Simulation summary

Formula & Space group & Case & Method & Remark & Result \\
\hline
PbTi₂O₅ & Pmmn, No. 59 & - & r²SCAN+rVV10 & with spin-orbit coupling & E_compound − E_competing phases 53 meV per atom \\
anatase (titanium dioxide) & - & -0.5% strain applied along the [100] axis & DFT (PBEsol) & doubtful: two programs disagree under PBEsol & reflectance at 589 nm 22.09 % \\
Li₂NiO₃ & C2/c, No. 15 & - & r²SCAN+U & - & heat of formation -1.51 eV atom⁻¹ \\
CsSb₂F₇ & C2/c, No. 15 & - & DFT (r2SCAN) & - & optical dielectric constant 2.52; lattice contribution to the static dielectric constant 5.58; refractive index n 1.59; optical birefringence 0.061; sub-bandgap reflectance 0.052; electronic polarisability 14.7 Å³ per formula unit \\
Pd₂Au₃Bi₂ & P1̄, No. 2 & - & DFT (r2SCAN) & - & unscreened Drude plasma energy 4.97 eV; minimum unscreened plasma energy over polarizations 4.23 eV; lowest plasmon frequency 11.20 eV; plasmonic quality factor −ε1/ε2 at 633 nm 0.23; solar energy absorption of an opaque layer 36 %; visible light transmittance of a 10 nm film 21 % \\
SrYNiO₄ & I4mm, No. 107 & - & r²SCAN+U & - & unscreened Drude plasma energy 2.06 eV; minimum unscreened plasma energy over polarizations 0.82 eV; lowest plasmon frequency 1.76 eV; width of the transparent region above the plasmon frequency 0.00 eV; solar energy absorption of an opaque layer 76 %; visible light transmittance of a 10 nm film 83 % \\
β-tin & I4₁/amd, No. 141 & - & LDA (VWN) & - & DOS near EF (about ±0.4 eV) 0.500 states/eV per atom \\
Rb₂NaRh₃F₁₂ & R3̄m, No. 166 & - & DFT (r2SCAN) & - & mean Bader basin volume V_Bader of Rb 30.3 Å3; mean Bader basin volume V_Bader of Na 7.8 Å3; mean Bader basin volume V_Bader of Rh 12.2 Å3; mean Bader basin volume V_Bader of F 15.0 Å3 \\
BiMnO3 & C2/c & at 300 K & r²SCAN+U & - & cubic-to-harmonic force ratio in percent at classical thermal displacements 16; four-phonon scattering as a percentage of all scattering of heat-carrying phonons 15; percentage contribution of tunneling to thermal conductivity 22 \\
Ge₅SiC₂ & R3m, No. 160 & - & DFT (r2SCAN) & - & lowest Γ-point phonon frequency excluding acoustic modes (imaginary reported as negative) 66.49 cm⁻¹ \\
Sr₂Ir₂Ge & C2/c, No. 15 & - & DFT (r2SCAN) & - & resistivity–mean free path product along the worst axis 142 ×10⁻¹⁶ Ω m² \\
V5W3O20 & P1 & - & r²SCAN+U and HSE06 & signs depend on the cell's orientation & piezoelectric constant d21 5.6 pC/N; piezoelectric constant d22 -2.8 pC/N; piezoelectric constant d23 -4.0 pC/N; piezoelectric constant d24 9.2 pC/N; piezoelectric constant d25 0.3 pC/N; piezoelectric constant d26 -3.6 pC/N \\
SrMg3Ga2 & Immm & - & DFT (r2SCAN) & - & abs. cross section per particle volume (small sphere in water, 400–700 nm) 12 μm²/μm³; abs. cross section per particle volume (small sphere in water, 700–1350 nm) 4.7 μm²/μm³ \\
Pd₁₅ZnBi₄ & P4/mmm, No. 123 & - & DFT (r2SCAN) & - & shear modulus 39.4 GPa; Young's modulus 108 GPa; negative ratio of transverse to axial strain 0.38; D_calc 12.4 g cm⁻³; bulk modulus 146 GPa; universal elastic anisotropy (AU) 0.38 \\
HfZrN(112̄0) slab & P3m1, No. 156 & 14.5 Å slab & mBEEF & doubtful: it includes the strain energy of another functional's geometry & E_surf 1.98 J m-2 \\
Pt₂AgAu & P2/m, No. 10 & (001)-plane biaxial strain: +2% & HISS & - & lowest Γ-point phonon frequency excluding acoustic modes (imaginary reported as negative) 74.73 cm⁻¹ \\
Tl₈Mo₃O₂₀(SeO₄) & P1, No. 1 & - & hybrid DFT (HSE06) & - & computed direct band gap 1.61 eV \\
weberite-type Sm₃TaO₇ & C222₁, No. 20 & - & r²SCAN+rVV10 & 4f moments left out & net magnetic moment μ 0.00 μB per atom \\
Sr₂Ag₂TeSeF₂ & P4mm, No. 99 & - & DFT (r2SCAN) & - & mean force-constant self-term for Ag 38 N/m; mean force-constant self-term for Sr 86 N/m; mean force-constant self-term for Te 87 N/m; mean force-constant self-term for Se 75 N/m; mean force-constant self-term for F 66 N/m \\
Ba₂Cu₁₅Zn₂ & R3̄m, No. 166 & - & DFT (r2SCAN) & - & interband contribution to ε2 at 0.5 eV 148; interband contribution to ε2 at 0.75 eV 79; interband contribution to ε2 at 1 eV 56; interband contribution to ε2 at 1.25 eV 35; interband contribution to ε2 at 1.5 eV 20; interband contribution to ε2 at 2 eV 10 \\
Mn₂SbAs & P6̄m2, No. 187 & double counting: following, bands: r2scan, kelvin: 600 & r²SCAN+DMFT at 600 K, paramagnetic & - & Eg (DMFT, paramagnetic) 0.0 eV; largest long-lived local moment along one axis in paramagnetic DMFT 3.92 μ_B; largest equal-time local moment along one axis in DMFT 4.06 μ_B \\
In6TeO12 & R-3 & - & DFT (r2SCAN) & without LO-TO splitting & highest phonon wavenumber at q = 0 (without LO–TO splitting) 725 cm⁻¹ \\
Sc₈InS₄ & I4/m, No. 87 & - & DFT (r2SCAN) & - & D(EF) 0.38 per eV per atom \\
YCo₂SiC & Cmcm, No. 63 & - & DFT (r2SCAN) & - & unscreened Drude plasma energy 3.12 eV; minimum unscreened plasma energy over polarizations 2.72 eV; lowest plasmon frequency 17.71 eV; solar energy absorption of an opaque layer 49 %; visible light transmittance of a 10 nm film 23 %; energy width ΔE of the hyperbolic window 0.00 eV \\